Simulation summary

Q: What does r²SCAN give for Al1 S5 Y7 [Cmcm, no. 63]?
A: The electric field gradient (EFG) V_zz at aluminum nuclei is 1.28 ×10²¹ V/m², the asymmetry parameter of the electric field gradient at Al is 0.34, the magnitude of C_Q(Al) is 4.55 MHz and the position of the highest-frequency peak in the aluminum NQR spectrum is 1.34 MHz.

Task: estimate the r2SCAN+rVV10 result for C7H7BrO2 [P21, no. 4].
Answer: electric field gradient (EFG) V_zz at bromine nuclei 72.0 ×10²¹ V/m², asymmetry parameter of the electric field gradient at Br 0.04, magnitude of C_Q(Br) 537 MHz and position of the highest-frequency peak in the bromine NQR spectrum 269 MHz

Task: estimate the r2SCAN+rVV10 result for CuAu2Br6 [P21/c].
Answer: electric field gradient (EFG) V_zz at copper nuclei -9.05 ×10²¹ V/m², asymmetry parameter of the electric field gradient at Cu 0.03, magnitude of C_Q(Cu) 48.1 MHz and position of the highest-frequency peak in the copper NQR spectrum 24.1 MHz

Q: What does r²SCAN give for Ba1 C1 Cl1 N1 S1 [P21/m, no. 11]?
A: The electric field gradient (EFG) V_zz at nitrogen nuclei is -4.26 ×10²¹ V/m², the asymmetry parameter of the electric field gradient at N is 0.05, the magnitude of C_Q(N) is 2.11 MHz, the position of the highest-frequency peak in the nitrogen NQR spectrum is 1.61 MHz, the electric field gradient (EFG) V_zz at sulfur nuclei is 21.5 ×10²¹ V/m² and the asymmetry parameter of the electric field gradient at S is 0.00.

Task: estimate the r²SCAN result for Ca1 Cs2 O4 Zn2 [C2/m, no. 12].
Answer: electric field gradient (EFG) V_zz at cesium nuclei -8.20 ×10²¹ V/m², asymmetry parameter of the electric field gradient at Cs 0.28, magnitude of C_Q(Cs) 0.680 MHz, position of the highest-frequency peak in the cesium NQR spectrum 0.145 MHz, electric field gradient (EFG) V_zz at calcium nuclei 6.21 ×10²¹ V/m² and asymmetry parameter of the electric field gradient at Ca 0.38

Task: estimate the r2SCAN+rVV10 result for ilmenite-type TlSbO3.
Answer: electric field gradient (EFG) V_zz at thallium nuclei -11.4 ×10²¹ V/m², asymmetry parameter of the electric field gradient at Tl 0.00, electric field gradient (EFG) V_zz at antimony nuclei 4.16 ×10²¹ V/m², asymmetry parameter of the electric field gradient at Sb 0.00, magnitude of C_Q(Sb) 54.6 MHz and position of the highest-frequency peak in the antimony NQR spectrum 16.4 MHz

Q: What does r²SCAN give for Fe2 Ga1 Sc2 [Immm, no. 71]?
A: The electric field gradient (EFG) V_zz at scandium nuclei is 2.32 ×10²¹ V/m², the asymmetry parameter of the electric field gradient at Sc is 0.47, the magnitude of C_Q(Sc) is 12.3 MHz, the position of the highest-frequency peak in the scandium NQR spectrum is 2.58 MHz, the electric field gradient (EFG) V_zz at iron nuclei is 7.07 ×10²¹ V/m² and the asymmetry parameter of the electric field gradient at Fe is 0.60.

Q: What does r²SCAN give for Eu4 K2 Na2 Nb2 O13 [C2/c, no. 15]?
A: The electric field gradient (EFG) V_zz at potassium nuclei is 1.37 ×10²¹ V/m², the asymmetry parameter of the electric field gradient at K is 0.67, the magnitude of C_Q(K) is 1.99 MHz, the position of the highest-frequency peak in the potassium NQR spectrum is 1.07 MHz, the electric field gradient (EFG) V_zz at sodium nuclei is 0.72 ×10²¹ V/m² and the asymmetry parameter of the electric field gradient at Na is 0.23.

Q: What does r²SCAN give for Ag1 O4 Rb1 S1 [P31c, no. 159]?
A: The electric field gradient (EFG) V_zz at sulfur nuclei is -0.49 ×10²¹ V/m², the asymmetry parameter of the electric field gradient at S is 0.00, the magnitude of C_Q(S) is 0.825 MHz and the position of the highest-frequency peak in the sulfur NQR spectrum is 0.412 MHz.

Q: What does r2SCAN+rVV10 give for At1 Ba2 Br3 [P-4m2, no. 115]?
A: The electric field gradient (EFG) V_zz at barium nuclei is -1.30 ×10²¹ V/m², the asymmetry parameter of the electric field gradient at Ba is 0.91, the magnitude of C_Q(Ba) is 7.43 MHz, the position of the highest-frequency peak in the barium NQR spectrum is 4.20 MHz, the electric field gradient (EFG) V_zz at astatine nuclei is 5.58 ×10²¹ V/m² and the asymmetry parameter of the electric field gradient at At is 0.00.

Task: estimate the r2SCAN+rVV10 result for SrCdGeCl6 [P42nm].
Answer: electric field gradient (EFG) V_zz at germanium nuclei -1.05 ×10²¹ V/m², asymmetry parameter of the electric field gradient at Ge 0.37, magnitude of C_Q(Ge) 4.96 MHz and position of the highest-frequency peak in the germanium NQR spectrum 0.817 MHz

Task: estimate the r²SCAN result for Hf4SnGe [P4/mcc].
Answer: electric field gradient (EFG) V_zz at hafnium nuclei 5.46 ×10²¹ V/m², asymmetry parameter of the electric field gradient at Hf 0.72, magnitude of C_Q(Hf) 445 MHz, position of the highest-frequency peak in the hafnium NQR spectrum 90.0 MHz, electric field gradient (EFG) V_zz at tin nuclei 16.7 ×10²¹ V/m² and asymmetry parameter of the electric field gradient at Sn 0.00

Q: What does r²SCAN give for Ag1 F6 Sc1 Sr1 [P-31c, no. 163]?
A: The electric field gradient (EFG) V_zz at silver nuclei is 3.61 ×10²¹ V/m², the asymmetry parameter of the electric field gradient at Ag is 0.00, the electric field gradient (EFG) V_zz at strontium nuclei is 1.44 ×10²¹ V/m², the asymmetry parameter of the electric field gradient at Sr is 0.00, the magnitude of C_Q(Sr) is 10.6 MHz and the position of the highest-frequency peak in the strontium NQR spectrum is 1.77 MHz.

Task: estimate the r2SCAN+rVV10 result for C10H10Fe2O6Se2Sn [P-1, no. 2].
Answer: electric field gradient (EFG) V_zz at tin nuclei -9.48 ×10²¹ V/m² and asymmetry parameter of the electric field gradient at Sn 0.61

Task: estimate the r2SCAN+rVV10 result for Cl3 In1 Mg1 [Pnma, no. 62].
Answer: electric field gradient (EFG) V_zz at magnesium nuclei 0.37 ×10²¹ V/m², asymmetry parameter of the electric field gradient at Mg 0.59, magnitude of C_Q(Mg) 1.76 MHz, position of the highest-frequency peak in the magnesium NQR spectrum 0.498 MHz, electric field gradient (EFG) V_zz at indium nuclei -2.80 ×10²¹ V/m² and asymmetry parameter of the electric field gradient at In 0.68

Task: estimate the r²SCAN result for Ti6CN [C2/m].
Answer: electric field gradient (EFG) V_zz at carbon nuclei 0.53 ×10²¹ V/m², asymmetry parameter of the electric field gradient at C 0.42, electric field gradient (EFG) V_zz at nitrogen nuclei 0.69 ×10²¹ V/m², asymmetry parameter of the electric field gradient at N 0.99, magnitude of C_Q(N) 0.343 MHz and position of the highest-frequency peak in the nitrogen NQR spectrum 0.342 MHz

Q: What does r²SCAN give for Sr3Ni4Zn2 [C2/m]?
A: The electric field gradient (EFG) V_zz at zinc nuclei is 7.24 ×10²¹ V/m², the asymmetry parameter of the electric field gradient at Zn is 0.57, the magnitude of C_Q(Zn) is 21.4 MHz and the position of the highest-frequency peak in the zinc NQR spectrum is 6.07 MHz.

Q: What does r²SCAN give for Cu1 Rh1 Si1 [P4/nmm, no. 129]?
A: The electric field gradient (EFG) V_zz at rhodium nuclei is 1.27 ×10²¹ V/m², the asymmetry parameter of the electric field gradient at Rh is 0.00, the electric field gradient (EFG) V_zz at copper nuclei is 0.65 ×10²¹ V/m², the asymmetry parameter of the electric field gradient at Cu is 0.00, the magnitude of C_Q(Cu) is 3.43 MHz and the position of the highest-frequency peak in the copper NQR spectrum is 1.72 MHz.

Task: estimate the r2SCAN+U result for Tl2NpO2Cl4 [C2/m].
Answer: electric field gradient (EFG) V_zz at chlorine nuclei -6.44 ×10²¹ V/m², asymmetry parameter of the electric field gradient at Cl 0.58, magnitude of C_Q(Cl) 12.7 MHz and position of the highest-frequency peak in the chlorine NQR spectrum 6.71 MHz

Task: estimate the r²SCAN result for Ca2RhGa3 [P63/mmc].
Answer: electric field gradient (EFG) V_zz at calcium nuclei 1.90 ×10²¹ V/m², asymmetry parameter of the electric field gradient at Ca 0.00, magnitude of C_Q(Ca) 1.88 MHz, position of the highest-frequency peak in the calcium NQR spectrum 0.402 MHz, electric field gradient (EFG) V_zz at rhodium nuclei -2.06 ×10²¹ V/m² and asymmetry parameter of the electric field gradient at Rh 0.00

Q: What does r²SCAN give for Al2 Mg2 Zn3 [C2/m, no. 12]?
A: The electric field gradient (EFG) V_zz at magnesium nuclei is -0.10 ×10²¹ V/m², the asymmetry parameter of the electric field gradient at Mg is 0.88, the magnitude of C_Q(Mg) is 0.479 MHz, the position of the highest-frequency peak in the magnesium NQR spectrum is 0.129 MHz, the electric field gradient (EFG) V_zz at aluminum nuclei is -0.44 ×10²¹ V/m² and the asymmetry parameter of the electric field gradient at Al is 0.66.

Q: What does r²SCAN give for Al2 Ba3 Ni2 [Pbcm, no. 57]?
A: The electric field gradient (EFG) V_zz at nickel nuclei is -3.54 ×10²¹ V/m², the asymmetry parameter of the electric field gradient at Ni is 0.99, the magnitude of C_Q(Ni) is 13.9 MHz and the position of the highest-frequency peak in the nickel NQR spectrum is 7.98 MHz.

Task: estimate the r²SCAN result for Au2 Ga1 Mg3 Y3 [P-62m, no. 189].
Answer: electric field gradient (EFG) V_zz at yttrium nuclei 4.28 ×10²¹ V/m², asymmetry parameter of the electric field gradient at Y 0.19, electric field gradient (EFG) V_zz at magnesium nuclei 0.73 ×10²¹ V/m², asymmetry parameter of the electric field gradient at Mg 0.16, magnitude of C_Q(Mg) 3.53 MHz and position of the highest-frequency peak in the magnesium NQR spectrum 1.05 MHz

Q: What does r²SCAN give for Ta4Nb4Pd [I4/mmm]?
A: The electric field gradient (EFG) V_zz at tantalum nuclei is -1.73 ×10²¹ V/m², the asymmetry parameter of the electric field gradient at Ta is 0.63, the magnitude of C_Q(Ta) is 133 MHz, the position of the highest-frequency peak in the tantalum NQR spectrum is 27.3 MHz, the electric field gradient (EFG) V_zz at niobium nuclei is 5.37 ×10²¹ V/m² and the asymmetry parameter of the electric field gradient at Nb is 0.06.

Task: estimate the r2SCAN+rVV10 result for Ga(NH3)F3 [Aem2].
Answer: electric field gradient (EFG) V_zz at gallium nuclei -10.2 ×10²¹ V/m², asymmetry parameter of the electric field gradient at Ga 0.02, magnitude of C_Q(Ga) 42.0 MHz, position of the highest-frequency peak in the gallium NQR spectrum 21.0 MHz, electric field gradient (EFG) V_zz at nitrogen nuclei -3.38 ×10²¹ V/m² and asymmetry parameter of the electric field gradient at N 0.04

Task: estimate the r2SCAN+rVV10 result for C10H6Br2Cl4CuN2 [C2/c].
Answer: electric field gradient (EFG) V_zz at copper nuclei -9.43 ×10²¹ V/m², asymmetry parameter of the electric field gradient at Cu 0.40, magnitude of C_Q(Cu) 50.2 MHz, position of the highest-frequency peak in the copper NQR spectrum 25.7 MHz, electric field gradient (EFG) V_zz at nitrogen nuclei -5.09 ×10²¹ V/m² and asymmetry parameter of the electric field gradient at N 0.27

Task: estimate the r²SCAN result for La2 Rh1 Zn5 [Cmcm, no. 63].
Answer: electric field gradient (EFG) V_zz at rhodium nuclei 10.4 ×10²¹ V/m² and asymmetry parameter of the electric field gradient at Rh 0.14

Q: What does r²SCAN give for Fe1 Rh4 Zn2 Zr1 [P4/mmm, no. 123]?
A: The electric field gradient (EFG) V_zz at zirconium nuclei is 0.52 ×10²¹ V/m², the asymmetry parameter of the electric field gradient at Zr is 0.00, the magnitude of C_Q(Zr) is 2.23 MHz, the position of the highest-frequency peak in the zirconium NQR spectrum is 0.668 MHz, the electric field gradient (EFG) V_zz at iron nuclei is -0.08 ×10²¹ V/m² and the asymmetry parameter of the electric field gradient at Fe is 0.00.

Task: estimate the r2SCAN+U result for Pb4Fe3O8Cl [P4/mmm].
Answer: electric field gradient (EFG) V_zz at chlorine nuclei 2.66 ×10²¹ V/m², asymmetry parameter of the electric field gradient at Cl 0.00, magnitude of C_Q(Cl) 5.26 MHz and position of the highest-frequency peak in the chlorine NQR spectrum 2.63 MHz

Q: What does r²SCAN give for Ir3 Mn1 P4 Y2 [P-4m2, no. 115]?
A: The electric field gradient (EFG) V_zz at yttrium nuclei is 1.00 ×10²¹ V/m², the asymmetry parameter of the electric field gradient at Y is 0.46, the electric field gradient (EFG) V_zz at manganese nuclei is 0.35 ×10²¹ V/m², the asymmetry parameter of the electric field gradient at Mn is 0.58, the magnitude of C_Q(Mn) is 2.79 MHz and the position of the highest-frequency peak in the manganese NQR spectrum is 0.790 MHz.

Q: What does r2SCAN+rVV10 give for Ac3 K4 S8 U1 [R-3m, no. 166]?
A: The electric field gradient (EFG) V_zz at actinium nuclei is 15.1 ×10²¹ V/m² and the asymmetry parameter of the electric field gradient at Ac is 0.30.

Task: estimate the r2SCAN+U+rVV10 result for Ce1 Cl8 Cu1 Rb2 [P-1, no. 2].
Answer: electric field gradient (EFG) V_zz at rubidium nuclei -2.02 ×10²¹ V/m², asymmetry parameter of the electric field gradient at Rb 0.92, magnitude of C_Q(Rb) 6.51 MHz, position of the highest-frequency peak in the rubidium NQR spectrum 3.69 MHz, electric field gradient (EFG) V_zz at copper nuclei -12.2 ×10²¹ V/m² and asymmetry parameter of the electric field gradient at Cu 0.08